DFT results

According to r²SCAN, orthorhombic HfYSe2F3 (Imm2) has a net spin moment of 0.00 μ_B/atom.
At the r²SCAN level, cubic intermetallic TaFe (Pm-3m) shows a net spin moment of 0.49 μ_B/atom.
At the r²SCAN+D4 level, monoclinic C2HO2NS2 (P21/c) shows a net spin moment of 0.00 μ_B/atom.
At the r²SCAN+rVV10 level, CsCuZrSe3 (Cmcm) shows a net spin moment of 0.00 μ_B/atom.
According to r²SCAN, tetragonal ordered Ba0.45Sr0.55O (P4/mmm) has a net spin moment of 0.00 μ_B/atom.
According to r²SCAN, monoclinic NiGeS (Cc) has a net spin moment of 0.00 μ_B/atom.
According to RPBE, tetragonal intermetallic FePt2Ni (P4/mmm) has a net spin moment of 1.20 μ_B/atom.
According to r²SCAN, RbHfF5 (Pnma) has a net spin moment of 0.00 μ_B/atom.
According to HSE06+D3, trigonal Pt2ZrS6 (platinum zirconium sulfide) (P-31m) has a net spin moment of 0.00 μ_B/atom.
At the r²SCAN+rVV10 level, Cs3RbH4 (Im-3m) shows a net spin moment of 0.00 μ_B/atom.
According to r²SCAN+rVV10, monoclinic AgTaRb2Po4 (C2) has a net spin moment of 0.00 μ_B/atom.
At the r²SCAN level, cubic intermetallic MgTi2Sn (Fm-3m) shows a net spin moment of 0.00 μ_B/atom.
According to r²SCAN+rVV10, Tl2InAlSe4 (I-42m) has a net spin moment of 0.00 μ_B/atom.
According to r²SCAN, NaGa2AlF6 (Fm-3m) has a net spin moment of 0.00 μ_B/atom.
At the r²SCAN level, LiAl(CN2)2 (Pmma) shows a net spin moment of 0.00 μ_B/atom.
According to HSE, Cu4SiAs3P5 (P1) has a net spin moment of 0.00 μ_B/atom.
At the HSE level, LiMgAlO3 (C2/m) shows a net spin moment of 0.00 μ_B/atom.
According to vdW-DF-C09, orthorhombic intermetallic AgCo2Ni (Pmm2) has a net spin moment of 0.96 μ_B/atom.
At the r²SCAN level, orthorhombic intermetallic YPaPt4 (Cmcm) shows a net spin moment of 0.00 μ_B/atom.
At the r²SCAN level, orthorhombic intermetallic Mg3Hg2Ga (Pmma) shows a net spin moment of 0.00 μ_B/atom.
According to r²SCAN+rVV10, trigonal Zn2PCl (P3m1) has a net spin moment of 0.00 μ_B/atom.
At the r²SCAN level, cubic intermetallic Li3Al (Pm-3m) shows a net spin moment of 0.09 μ_B/atom.
At the r²SCAN level, tetragonal Pb2TlSe2Cl (I4/mmm) shows a net spin moment of 0.00 μ_B/atom.
At the r²SCAN+rVV10 level, monoclinic MoO2 (P21/c) shows a net spin moment of 0.00 μ_B/atom.
At the r²SCAN+D3 level, rhombohedral Bi2PtSe2 (bismuth platinum selenide) (R-3m) shows a net spin moment of 0.00 μ_B/atom.
According to GGA-PBE, aragonite-type PbCO3 has a net spin moment of 0.00 μ_B/atom.
According to GGA-PBE, a sheet of RuCrCl6 has a net spin moment of 0.50 μ_B/atom.
According to GGA-PBE, orthorhombic CaC2 (calcium carbide) (Immm) has a net spin moment of 0.00 μ_B/atom.
According to r²SCAN, hexagonal FeNiGe (iron nickel germanide) (P63/mmc) has a net spin moment of 0.00 μ_B/atom.
At the r²SCAN level, trigonal LiSrAlF6 (lithium strontium aluminum fluoride) (P-31c) shows a net spin moment of 0.00 μ_B/atom.
At the r²SCAN level, scheelite ZrGeO4 shows a net spin moment of 0.00 μ_B/atom.
According to GGA-PBEsol, tetragonal LuPd2CdSb2 (lutetium palladium cadmium antimonide) (P-4m2) has a net spin moment of 0.00 μ_B/atom.